## SnBiSe [Cm, monoclinic]
r²SCAN+rVV10 results
energy above hull (E<sub>hull</sub>): 66 meV per atom
crystal binding energy relative to isolated atoms: 3.16 eV/atom
density of states at the Fermi level: 0.016 per eV per atom
γ<sub>band</sub>: 0.12 mJ/(mol K²)
ρ<sub>calc</sub>: 7.44 g/cm^3
DFT+SOC formation energy: -0.247 eV/atom